{"compound": "SrPt2As2 (strontium platinum arsenide)", "space_group": "P21/c", "method": "r2SCAN meta-GGA", "average volume per atom [Å^3/atom]": 20.0}